First-principles data

[r2SCAN] Y3RhGa3Sn2 (No. 189): N(EF) with SOC = 0.34 per eV per atom
[r2SCAN] Zr4AuGa (No. 124): N(EF) with SOC = 1.08 per eV per atom
[r²SCAN+U] Tl2NiPtO6 (No. 12): N(EF) with SOC = 0.02 per eV per atom
[r2SCAN] PdAu8Zn2 (No. 12): N(EF) with SOC = 0.31 per eV per atom